Computed values

[r2SCAN] hexagonal HfC (P63/mmc, #194): volume of the unit cell (4 atoms) = 52.84 Å³
[PBEsol] Ti2Ta2WN6 (C2/m): volume of the unit cell = 226.4 Å³, number of atoms in the cell = 22